We ran r²SCAN+rVV10 on Mg2Cs3Br7 (I4/mmm, tetragonal) and found that its atomic volume is 34 Å³/atom. When FeLiP2O7 (P21, monoclinic) is calculated with r²SCAN+U and HSE06, the C44 is 55.9 GPa, the C55 is 41.4 GPa, the C66 is 60.1 GPa, the C15 is -27.1 GPa, the C25 is -22.5 GPa and the C35 is -22.4 GPa. We ran r2SCAN meta-GGA on Tl2Ag2CdF6 (C2/m) and found that its E_above_hull is 61 meV/atom, its cohesive energy per atom is 3.23 eV atom⁻¹, its crystallographic density Dx is 7.13 g/cm3 and its ΔEf with SOC is -1.719 eV atom⁻¹. When InPdHo (P-62m, hexagonal) is calculated with r2SCAN meta-GGA, the interband contribution to ε2 at 3 eV is 11 and the interband contribution to ε2 at 5 eV is 7.3. When HfYGe (P4/nmm, tetragonal) is calculated with DFT (PBEsol), the min. optical phonon freq. at Γ (imag. as negative) is 102.6 cm^-1. When Na3MoCl6 (P-31c) is calculated with r²SCAN+U+rVV10, the valence-band hole effective mass within the ab plane is 5.8 m₀ and the mh* (∥ c) is 4.7 m₀. We ran r2SCAN meta-GGA on YEuLi2F8 (I-4, tetragonal) and found that its E_above_hull is 1 meV/atom, its cohesive energy per atom is 5.26 eV atom⁻¹ and its crystallographic density Dx is 4.62 g/cm3. We ran r²SCAN+U on Tl3NpF7 (Cm) and found that its distance between the nearest neptunium and fluorine atoms is 2.18 Å and its distance between the nearest thallium and fluorine atoms is 2.51 Å. When Pd12YB4 (Im-3, cubic) is calculated with r2SCAN meta-GGA, the free-carrier plasma frequency is 3.03 eV, the √⟨v_F²⟩ is 5.31 ×10⁵ m/s and the bulk resistivity × electron mean free path is 29.4 ×10⁻¹⁶ Ω m². We ran SevenNet-l3i5 (machine-learned potential) on TiZr2Sb (P4/mmm, tetragonal) and found that its atomic volume is 21 Å³/atom. We ran r2SCAN meta-GGA on Y3BO6 (Cmc21) and found that its C44 is 66.7 GPa, its C55 is 66.4 GPa and its C66 is 52.3 GPa. When Tm4Ba3O9 (R32, rhombohedral) is calculated with r2SCAN meta-GGA, the ordinary refractive index is 1.967 and the refractive index for light polarized along the c axis is 2.002.